Calculated properties

At the r2SCAN+rVV10 level, As2 Au3 Tl3 [R-3m] shows a formation enthalpy of 0.0 eV per atom.

According to r2SCAN+rVV10, Hf1 S2 Sr1 [P63/mmc] has a V/N of 21 Å3/atom.